Calculated properties

r2SCAN+rVV10 predicts that monoclinic Y2In3SnTe6 (space group C2/m) has a mean atomic volume of 32.2 Å3/atom.